- IrCo2Al4 [R-3m]: DFT-HSE06 density of states within about 0.4 eV of the Fermi energy 0.429 states/eV per atom
- TlAuZrTe3 [P21/m]: r2SCAN+rVV10 first-neighbor distance r(Au–Te) 2.72 Å, first-neighbor distance r(Zr–Te) 2.84 Å, first-neighbor distance r(Tl–Te) 3.37 Å
- spinel Ni3S4: r2SCAN-L local spin moment on Ni 0.00 μ_B
- α-Mg2C3, Al-for-C substitution (Al_C), site 2a: 0 0 0: r2SCAN with HSE06 band edges (remark: further charges may be stable) ε(2+/3+) − E_v 0.38 eV, E_c − ε(2+/3+) 2.04 eV, ε(-/2+) − E_v 0.84 eV, E_c − ε(-/2+) 1.58 eV
- Ti3Pd5/ZnTe(001) stack: r2SCAN with HSE06 band edges (remark: this method failed its lab check) electron Schottky barrier 1.19 eV, hole Schottky barrier 0.76 eV
- Cd5S2Te3 [Imm2]: DFT-PBEsol isotropic shear modulus μ (Hill approximation) 15.26 GPa, VRH-averaged elastic modulus E 41.31 GPa, ν_H 0.353, longitudinal sound speed in the polycrystalline material 3.471 km/s, v_t (polycrystal) 1.652 km/s
- ZnCo3Fe8O16 [P-4m2]: r2SCAN+U compression modulus 184 GPa
- Sr2BiCu3O6 [P4/mmm]: DFT-r2SCAN elastic constant C11 226 GPa, elastic constant C12 96.1 GPa, elastic constant C13 58.9 GPa, elastic constant C33 184 GPa, elastic constant C44 21.7 GPa, elastic constant C66 69.0 GPa
- MgNiFeRuO6 [R3]: r2SCAN+U cell volume per atom 10.3 Å³/atom
- Ti8RhCu3 [P4/mmm]: DFT-r2SCAN compression modulus 142 GPa
- TiMoS3 [P21/m]: DFT-r2SCAN first-neighbor distance r(Mo–S) 2.34 Å, first-neighbor distance r(Ti–S) 2.41 Å
- Nb2VSe4(100) slab [C2/m], top layer a half layer of V, then Se: DFT-r2SCAN electron work function 3.48 eV
- CsSnSe3 [P-1], N-for-Se substitution (N_Se), Wyckoff position 2i (0.19, 0.62, 0.61): r2SCAN+rVV10 with HSE06 band edges E_ZPL (hole capture, initial charge -1) 1.51 eV, lattice relaxation energy for hole capture by the -1 charge state 0.47 eV, average phonon energy for hole capture in charge state -1 38 meV, S (Huang–Rhys, lower bound) for h⁺ capture at q = -1 12.4, classical activation barrier to radiationless hole capture at a centre of charge -1 0.56 eV, photoluminescence peak energy for radiative recombination of a valence-band hole with the defect in charge state -1 1.03 eV
- Nb4B2SnS [P-6m2]: DFT-PBEsol frequency of the lowest Γ-point optical mode (negative values denote imaginary frequencies) 91.78 cm⁻¹
- Ca3Ag2Au2 [Cmmm]: DFT-r2SCAN hyperbolic window width 0.00 eV, absorptive part ε_2 of the interband dielectric function averaged from 800 to 2500 nm 24
- TcCl2F5 [P-1]: r2SCAN+rVV10 electron effective mass at 19° from the normal to the ab plane 4.8 m_e, electron effective mass at 13° from the b axis 5.6 m_e